Simulation summary

hybrid DFT (HSE06) gives Ta2NbMo8(0 0 1) [C2/m, #12] (film thickness 6.8 Å) an E_vac − EF of 3.6 eV. hybrid DFT (HSE06) gives the (100) surface of Nb2Au [P4/nmm] (10.1 Å film) (remark: doubtful: it includes the strain energy of another functional's geometry) an E_surf of 2.2 J/m^2. DFT (r2SCAN) predicts that AgGa4Al3 [C2/m, #12] has a lightness in the CIE L*a*b* color space of 94, a redness (a*) of 0.00, a colour coordinate b* of 0.00 and a C*ab of 1. DFT (r2SCAN) predicts that BaLaAu2Zn [Pmmn] has a net magnetic moment μ of 0.0 μB per atom. r2SCAN+rVV10 predicts that C16H4F10N4 [P-1, #2] has a CBM effective mass of 3.80 m0. r2SCAN+rVV10 with HSE06 band edges predicts that Se vacancy in 2H-MoSe2 [P63/mmc] has an acceptor ionization energy (0/−) of 0.94 eV and a (0/−) defect level below the bottom of the conduction band of 0.45 eV. r2SCAN+rVV10 predicts that Ba6Pt2CuBr3 [C2/m] has a Br 4p electron count per atom (filled states) of 5.8 and a Br 4p-band center vs. EF (occupied states) of -5.43 eV. r2SCAN+rVV10 predicts that K2AuInI6 [R3, #146] has a ⟨q_Bader⟩(K) of 0.85 e, a ⟨q_Bader⟩(Au) of -0.01 e, a ⟨q_Bader⟩(In) of 1.20 e and a ⟨q_Bader⟩(I) of -0.48 e.